Computed values

a calculation of effective masses (r²SCAN on HSE06's structure, without spin-orbit coupling) run on MgCdSn2O6 (R3) finished: smallest principal effective mass of holes = 2.78 m0, mh* along the heaviest direction = 3.30 m0, energy separation to the next band at the valence band maximum = 0.21 eV, smallest vertical gap to the next band up among states near the conduction band edge = 3.67 eV, minimum VB1–VB2 splitting over states near the VBM = 0.00 eV